When Rh9WV2 [P4/mmm, no. 123] is calculated with r2SCAN, the V 3d partial density of states at the Fermi level per eV per V atom is 0.66, the W 5d partial density of states at the Fermi level per eV per W atom is 0.37 and the Rh 4d partial density of states at the Fermi level per eV per Rh atom is 0.47.
When In2Ag2Te3S [C2, no. 5] (at 300 K) is calculated with r²SCAN+rVV10, the heat-carrier mean free path (median) is 34 nm, the median velocity of the phonons responsible for heat conduction is 1.5 km/s and the κ-weighted median phonon relaxation time is 21 ps.